DFT results

Crystal  Space group  System  Method  Result
Pb2O(OH)I  C2/m  holes  HSE06+SOC  max. power factor/τ (T = 300 K) 17 ×10¹⁰ W/(m K² s); max. power factor/τ (T = 600 K) 33 ×10¹⁰ W/(m K² s); max. power factor/τ (T = 900 K) 43 ×10¹⁰ W/(m K² s)
Pb8Cd(BO3)6  #148  -  r2SCAN  clamped-ion dielectric permittivity ε(∞) 3.98; ionic part of the relative permittivity 13.4; n 2.00; birefringence 0.147; reflectance R (hν < Eg) 0.111; electronic contribution to the polarizability 60.6 Å³ per formula unit